First-principles data

RbCrF4 (C2/c)
functional: r2SCAN+U
energy of formation: -3.11 eV/atom

C16H14O6Zn (P21)
functional: r2SCAN+rVV10 shifted to the HSE06 gap
onset of direct absorption at 1 per μm: 3.51 eV
calculated onset above band gap: 0.02 eV
onset of direct absorption at 10 per μm: 3.51 eV
direct absorption at 589 nm: 0.00 per μm
efficiency of an ideal solar cell 0.5 μm thick by direct absorption: 1.2 %

ZrHfO$_{4}$ (Pc, no. 7), La$_\text{Hf}$-Mg$_\text{Hf}$ associate, ordered alloy structure
functional: hybrid DFT (HSE06)
remark: the host may rearrange around La_Hf–Mg_Hf(+2); another spin is within 0.1 eV
net spin moment (charge +2): 3 μB

triclinic Au$_{2}$BaGeSeS$_{3}$ (P1, no. 1), electrons in the conduction band
functional: r2SCAN + SOC
remark: The undoped crystal's own electrons and holes change the coefficient by 10 μV/K or more up to 10¹⁸ per cm³ at 900 K, and the second set's often at heavier doping and lower temperature too. Those values hang on the gap, and on giving electrons and holes the same relaxation time. r2SCAN usually makes a gap too narrow. HSE06 gives these bands a gap of 1.44 eV
highest power factor over relaxation time (300 K): 4.6 ×10¹⁰ W/(m K² s)
highest power factor over relaxation time (600 K): 14 ×10¹⁰ W/(m K² s)
highest power factor over relaxation time (900 K): 25 ×10¹⁰ W/(m K² s)